Computed values

Q: What does HSE06 + spin-orbit coupling give for SrCa3Sn2 (Pmc21)?
A: The Seebeck coefficient along a at zero doping and T = 300 K is -955 μV/K, the Seebeck coefficient along a at zero doping and T = 600 K is -533 μV/K, the Seebeck coefficient along a at zero doping and T = 900 K is -386 μV/K, the Seebeck coefficient along b at zero doping and T = 300 K is -420 μV/K, the Seebeck coefficient along b at zero doping and T = 600 K is -333 μV/K and the Seebeck coefficient along b at zero doping and T = 900 K is -288 μV/K.

Task: estimate the r²SCAN+rVV10 result for BiAg2RbCl6 (R3, No. 146).
Answer: computed min. direct gap (incl. SOC) 2.07 eV

Task: estimate the r²SCAN+U result for FeBaO2Br (C2/m, No. 12).
Answer: energy above hull (E_hull) 82 meV/atom and calculated density 4.71 g/cm³

Q: What does r²SCAN+rVV10 give for AcSr2TlS4 (P2/m, No. 10)?
A: The energy above hull (E_hull) is 73 meV/atom, the cohesive energy E_c is 4.86 eV atom⁻¹, the calculated density is 5.33 g/cm³ and the E_form (SOC) is -2.040 eV atom⁻¹.

Q: What does r²SCAN give for LaRhAgSn2 (P4/nmm)?
A: The atomic volume is 23 Å3/atom.

Task: estimate the r²SCAN+rVV10 result for CaSbTe2F (P4/nmm, No. 129).
Answer: reflectance at 450 nm 47 %, reflectance at 550 nm 52 %, reflectance at 633 nm 49 % and reflectance at 650 nm 49 %

Q: What does r²SCAN+rVV10 give for Sr5BaTe6 (C2/m, No. 12)?
A: The average Bader volume of Ba is 28.4 Å^3, the average Bader volume of Sr is 20.9 Å^3 and the average Bader volume of Te is 54.0 Å^3.

Task: estimate the r²SCAN result for RbTaB2O6 (Pmn21).
Answer: electron effective mass 1.00 m_e

Task: estimate the r²SCAN+rVV10 result for KCs2Te3 (Cmcm, No. 63).
Answer: 5p orbital population per Te atom (occupied states) 4.8 and centre of gravity of the occupied Te 5p states with respect to the Fermi energy -1.76 eV

Q: What does r²SCAN give for a dilute Mn solute in VGe2 (P6222, No. 180) (remark: it replaces Ge; with a chemical potential of 0.0 eV for the replaced atom)?
A: The solution energy referenced to the solute's elemental chemical potential is 0.10 eV.

Q: What does PET-OMat-S (machine-learned potential) give for InPd6 (R-3, No. 148) (remark: without LO-TO splitting)?
A: The highest phonon wavenumber at q = 0 (without LO–TO splitting) is 185 cm^-1.

Q: What does r²SCAN+D3(BJ)-ATM give for As3PS6 (P21, No. 4)?
A: The computed VBM–CBM gap is 2.3 eV.

Task: estimate the PET-OMat-S (machine-learned potential) result for GeHfO3 (P21/m).
Answer: wavenumber of the lowest-lying optical phonon at the Brillouin zone centre (negative if imaginary) 61.61 cm^-1

Q: What does r²SCAN+U give for the WFe2Sr3O9(100) surface (C2/m, No. 12) (O-terminated, with O beneath, from the bulk band edges)?
A: The surface ionization potential is 5.8 eV.

Q: What does r²SCAN give for BeS (P63mc, No. 186)?
A: The electron effective mass in the ab plane is 0.41 m_e and the electron m* (∥ c) is 0.96 m_e.

Task: estimate the r²SCAN result for CuHo2B4O10 (P21/c, No. 14).
Answer: modulus of elasticity in shear 119 GPa, elastic modulus 301 GPa, Poisson's ratio ν 0.26, calculated density 6.49 g/cm³, modulus of hydrostatic compression 206 GPa and universal anisotropy 0.08